When Heusler YAu₂In is calculated with PBEsol + spin-orbit coupling, the superconducting temperature at other mu star (0.10) is 2.6 K and the superconducting temperature at other mu star (0.16) is 1.5 K. We ran r2SCAN+rVV10 on Ac2NpN2Te2 [C2/m] and found that its distance to the next valence band of its spin is 0.02 eV. We ran r2SCAN+rVV10 on ordered BaTe₀.₅Se₀.₅ [R3m] and found that its hole mass (in the ab plane) is 1.6 m_e and its hole mass (along c) is 0.30 m_e. When intermetallic Sc₆Co₂In [Immm] is calculated with r2SCAN, the elastic constant (C11) is 119 GPa, the elastic constant (C12) is 44.3 GPa, the elastic constant (C13) is 53.0 GPa, the elastic constant (C22) is 119 GPa, the elastic constant (C23) is 52.5 GPa and the elastic constant (C33) is 129 GPa.